| Crystal | Space group | Theory | Remark | Result |
|---|---|---|---|---|
| monoclinic ordered Rb0.5Na0.5PbSb0.5As0.5 | Cm | DFT-LDA | - | unit cell volume (24 atoms) 754.2 Å³ |
| trigonal CsMnFeO6 | P-31m | r²SCAN | not the ground state | unit cell volume 276.9 Å³; number of formula units Z 2; volume per atom 15.38 Å³ |
| hexagonal LaNiGa | P-62m | r²SCAN | - | cell volume 176.8 Å³; number of formula units Z 3; volume per atom 19.64 Å³ |
| cubic thorium hexaboride | Pm-3m | r²SCAN | - | volume of the unit cell 69.37 Å³; number of formula units Z 1; volume per atom 9.910 Å³ |
| monoclinic BaSrS12 | C2 | MACE-MPA-0 (machine-learned potential) | - | volume of the conventional unit cell 803.5 Å³; number of formula units Z 2 |
| La4Al3Ga | C2/m | rev-vdW-DF2 | - | unit cell volume 423.9 Å³; number of atoms in the cell 16; volume per atom 26.49 Å³ |
| rhombohedral Rb3Sc2AlSb3H3 | R3 | HSE | - | cell volume V (hexagonal axes, Z = 3) 1086 Å³ |
| ABW-type RbAlSiO4 | - | PBE0 | - | unit cell volume 435.4 Å³; number of formula units Z 4; volume per atom 15.55 Å³ |
| Y2ClF | R3m | PET-MAD-S 1.6 (machine-learned potential) | - | volume of the unit cell (hexagonal axes) 285.4 Å³; number of atoms in the cell 12 |
| trigonal ordered Si0.25Ge0.75 | P3m1 | Tersoff (force field) | - | unit cell volume (8 atoms) 175.4 Å³; volume per atom 21.93 Å³ |
| cubic aluminium trifluoride | - | SCAN | - | unit cell volume (4 atoms) 46.29 Å³ |
| cubic Sr2ZrGeO6 | Fm-3m | revPBE | - | volume of the unit cell (40 atoms) 522.3 Å³ |
| tetragonal VSbRh6 | P4/mmm | r²SCAN | - | cell volume 114.6 Å³; number of atoms in the cell 8 |
| monoclinic Hf2Ti4Al3N3 | C2/c | r²SCAN | - | cell volume V (48 atoms) 659.5 Å³ |
| monoclinic Ga6SbIO14F2 | C2/m | r²SCAN | - | cell volume 503.5 Å³; number of formula units Z 2 |
| V3Zn2 | I4/mmm | r²SCAN | - | unit cell volume 133.7 Å³; number of atoms in the cell 10; volume per atom 13.37 Å³ |
| orthorhombic CaB2C6 | Cccm | r2SCAN+rVV10 | - | unit cell volume (36 atoms) 411.1 Å³ |
| orthorhombic Ca2Co4Si2GeSb | Amm2 | HSE | - | unit cell volume (20 atoms) 320.1 Å³ |
| cubic AlLaO3 | Pm-3m | r²SCAN | - | unit-cell volume (Z = 1) 54.31 Å³; volume per atom 10.86 Å³ |
| PbSi6C3Ge4 | Imm2 | GGA-PBEsol | - | cell volume V (Z = 2) 487.6 Å³; volume per atom 17.41 Å³ |
| monoclinic La2SiCl2 | C2/m | r2SCAN+rVV10 | - | cell volume V (Z = 4) 579.0 Å³ |
| monoclinic Ce2Th3PuP6 | C2/m | r²SCAN | - | unit cell volume 610.1 Å³; number of atoms in the cell 24; volume per atom 25.42 Å³ |
| trigonal Mg6S5Se | P3m1 | MACE-MPA-0 (machine-learned potential) | - | conventional cell volume (Z = 1) 286.8 Å³ |
| orthorhombic HfSnO4 | Pmn2_1 | PET-OMAD-S (machine-learned potential) | - | volume of the unit cell (12 atoms) 121.9 Å³ |